glassy Si$_{0.93}$Zr$_{0.07}$O$_{2}$
functional: r²SCAN+rVV10
remark: a learned potential made the glass
harmonic heat capacity (100 K): 0.250 J/(g K)
harmonic heat capacity (150 K): 0.391 J/(g K)
harmonic heat capacity (200 K): 0.510 J/(g K)
harmonic heat capacity (250 K): 0.611 J/(g K)
harmonic heat capacity (300 K): 0.695 J/(g K)
harmonic heat capacity (400 K): 0.824 J/(g K)

glassy SiO$_{2}$-MgO-Al$_{2}$O$_{3}$ (30.5 mol% MgO and 13 mol% Al$_{2}$O$_{3}$, balance SiO$_{2}$)
functional: r²SCAN+rVV10
remark: a learned potential made the glass
harmonic heat capacity (100 K): 0.265 J/(g K)
harmonic heat capacity (150 K): 0.434 J/(g K)
harmonic heat capacity (200 K): 0.575 J/(g K)
harmonic heat capacity (250 K): 0.690 J/(g K)
harmonic heat capacity (300 K): 0.783 J/(g K)
harmonic heat capacity (400 K): 0.919 J/(g K)

glassy Si$_{0.8}$P$_{0.2}$O$_{2.1}$
functional: r²SCAN+rVV10
remark: a learned potential made the glass
harmonic heat capacity (500 K): 0.964 J/(g K)
harmonic heat capacity (600 K): 1.03 J/(g K)

a-Nb$_{32}$Ni$_{18}$W$_{50}$
functional: r²SCAN
remark: a learned potential made the glass; some cells are partly ordered
harmonic heat capacity (100 K): 0.127 J/(g K)
harmonic heat capacity (150 K): 0.156 J/(g K)
harmonic heat capacity (200 K): 0.169 J/(g K)
harmonic heat capacity (250 K): 0.175 J/(g K)
harmonic heat capacity (300 K): 0.179 J/(g K)
harmonic heat capacity (400 K): 0.183 J/(g K)

a-B$_{15}$Fe$_{75}$Hf$_{10}$
functional: r²SCAN
remark: a learned potential made the glass
harmonic heat capacity (100 K): 0.199 J/(g K)
harmonic heat capacity (150 K): 0.272 J/(g K)
harmonic heat capacity (200 K): 0.313 J/(g K)
harmonic heat capacity (250 K): 0.338 J/(g K)
harmonic heat capacity (300 K): 0.355 J/(g K)
harmonic heat capacity (400 K): 0.373 J/(g K)

amorphous Zr75Al13Si12 oxide
functional: r²SCAN+rVV10
remark: a learned potential made the glass
harmonic heat capacity (500 K): 0.601 J/(g K)
harmonic heat capacity (600 K): 0.625 J/(g K)

a-Co$_{69}$Nb$_{17}$Si$_{14}$
functional: r²SCAN
remark: a learned potential made the glass
harmonic heat capacity (500 K): 0.399 J/(g K)
harmonic heat capacity (600 K): 0.403 J/(g K)

amorphous Hf83Zr17 oxide
functional: r²SCAN+rVV10
remark: a learned potential made the glass
harmonic heat capacity (500 K): 0.341 J/(g K)
harmonic heat capacity (600 K): 0.353 J/(g K)

glassy Si$_{0.77}$Y$_{0.18}$Ca$_{0.05}$O$_{x}$N$_{y}$ (N/(N+O) = 0.43)
functional: r²SCAN+rVV10
remark: a learned potential made the glass
harmonic heat capacity (100 K): 0.209 J/(g K)
harmonic heat capacity (150 K): 0.338 J/(g K)
harmonic heat capacity (200 K): 0.449 J/(g K)
harmonic heat capacity (250 K): 0.541 J/(g K)
harmonic heat capacity (300 K): 0.618 J/(g K)
harmonic heat capacity (400 K): 0.732 J/(g K)

glassy ZrO$_{2}$-La$_{2}$O$_{3}$-Al$_{2}$O$_{3}$-HfO$_{2}$ (17.7 mol% HfO$_{2}$, 13.9 mol% La$_{2}$O$_{3}$ and 12.7 mol% Al$_{2}$O$_{3}$, balance ZrO$_{2}$)
functional: r²SCAN+rVV10
remark: a learned potential made the glass
harmonic heat capacity (500 K): 0.479 J/(g K)
harmonic heat capacity (600 K): 0.495 J/(g K)

glassy SiO$_{2}$-B$_{2}$O$_{3}$-GeO$_{2}$ (24.2 mol% B$_{2}$O$_{3}$ and 13.7 mol% GeO$_{2}$, balance SiO$_{2}$)
functional: r²SCAN+rVV10
remark: a learned potential made the glass; the cells have voids
harmonic heat capacity (100 K): 0.277 J/(g K)
harmonic heat capacity (150 K): 0.415 J/(g K)
harmonic heat capacity (200 K): 0.533 J/(g K)
harmonic heat capacity (250 K): 0.636 J/(g K)
harmonic heat capacity (300 K): 0.724 J/(g K)
harmonic heat capacity (400 K): 0.863 J/(g K)

glassy N$_{43}$O$_{10}$Si$_{47}$ (2.589 g/cm3)
functional: r²SCAN+rVV10
remark: a learned potential made the glass
harmonic heat capacity (100 K): 0.190 J/(g K)
harmonic heat capacity (150 K): 0.349 J/(g K)
harmonic heat capacity (200 K): 0.491 J/(g K)
harmonic heat capacity (250 K): 0.613 J/(g K)
harmonic heat capacity (300 K): 0.714 J/(g K)
harmonic heat capacity (400 K): 0.860 J/(g K)